Calculated properties

PET-OMAD-S (machine-learned potential) gives ordered Mo₀.₅W₁.₅Ru₅Cu in Imm2, #44 a V/N of 13.6 Å³/atom.
DFT (r2SCAN) gives ordered Ta₂Ga₀.₅Al₀.₅B in P6̄m2, #187 a V/N of 14.9 Å³/atom.